DFT results

We ran PET-OMat-S (machine-learned potential) on IrPtSn4 (P4/mmm) (+0.8% biaxial strain in the (001) plane) and found that its energy relative to the unstrained cell is 1.139 meV/atom and its mean in-plane stress, positive in tension is 1.039 GPa.

We ran PET-OMat-S (machine-learned potential) on orthorhombic Bi5 In1 Sr2 (#65) (+6.75% [100]/[010] shear strain) and found that its energy relative to the unstrained cell is 7.198 meV/atom and its shear stress is 1.080 GPa.

When tetragonal Cd4 Se1 Te4 Zn1 (#119) (biaxially strained by -0.75% in the (001) plane) is calculated with Stillinger-Weber (force field), the energy relative to the unstrained cell is 0.797 meV/atom and the mean in-plane stress, positive in tension is -0.543 GPa.

When rocksalt InN (+1% uniaxial deformation along [111]) is calculated with GFN1-xTB (tight binding), the energy relative to the unstrained cell is 0.653 meV/atom and the uniaxial stress, positive in tension is 1.309 GPa.

We ran PET-OMat-S (machine-learned potential) on rhombohedral Al3 In1 P2 Sb2 (#160) (biaxially strained by +1% in the (0001) plane) and found that its energy relative to the unstrained cell is 2.045 meV/atom and its mean in-plane stress, positive in tension is 1.196 GPa.

When rhombohedral As1 B5 P3 Sb1 (#160) (+5.4% [1-100]/[0001] shear strain) is calculated with HSE06 hybrid DFT, the energy relative to the unstrained cell is 14.86 meV/atom and the shear stress is 6.635 GPa.

We ran r2SCAN meta-GGA on wurtzite ZnO ((10-10) in-plane biaxial strain of +1.6%, no out-of-plane cell relaxation) and found that its energy relative to the unstrained cell is 5.988 meV/atom and its mean in-plane stress, positive in tension is 4.833 GPa.

When antifluorite Mg2C (biaxially strained by -0.75% in the (001) plane) is calculated with PET-MAD-S 1.6 (machine-learned potential), the energy relative to the unstrained cell is 1.330 meV/atom and the mean in-plane stress, positive in tension is -2.124 GPa.

We ran r2SCAN meta-GGA on chalcopyrite ZnSnP2 (biaxially strained by +3% in the (110) plane) and found that its energy relative to the unstrained cell is 19.17 meV/atom and its mean in-plane stress, positive in tension is 4.398 GPa.

When rhombohedral Bi1 P1 S6 Sn1 (#146) (biaxially strained by -1.5% in the (0001) plane) is calculated with r²SCAN+D3(BJ), the energy relative to the unstrained cell is 4.059 meV/atom and the mean in-plane stress, positive in tension is -1.960 GPa.

We ran Tersoff (force field) on trigonal Ge1 Si5 (#164) (+2% [0001] uniaxial strain, lateral dimensions fixed) and found that its energy relative to the unstrained cell is 4.579 meV/atom and its uniaxial stress, positive in tension is 3.548 GPa.

When rhombohedral Ga1 In7 P5 Sb3 (#160) (biaxially strained by -0.75% in the (0001) plane) is calculated with MACE-MPA-0+D3(BJ) (machine-learned potential), the energy relative to the unstrained cell is 1.051 meV/atom and the mean in-plane stress, positive in tension is -0.803 GPa.

We ran rev-vdW-DF2 on Hf2WS2Se4 (P3m1) (+2.4% uniaxial strain along [1-100]) and found that its energy relative to the unstrained cell is 4.644 meV/atom and its uniaxial stress, positive in tension is 2.873 GPa.

When orthorhombic In1 O3 Sb1 (#62) (+2.4% [010]/[001] shear strain) is calculated with PET-OMAD-S (machine-learned potential), the energy relative to the unstrained cell is 1.636 meV/atom and the shear stress is 1.645 GPa.

We ran SevenNet-l3i5 (machine-learned potential) on rhombohedral Cd1 Hg1 S2 (#160) (biaxially strained by +0.75% in the (10-10) plane) and found that its energy relative to the unstrained cell is 0.640 meV/atom and its mean in-plane stress, positive in tension is 0.512 GPa.

We ran DFT (PBEsol) on rhombohedral Ge3 Si7 (#160) (biaxially strained by -0.75% in the (0001) plane) and found that its energy relative to the unstrained cell is 1.515 meV/atom and its mean in-plane stress, positive in tension is -1.576 GPa.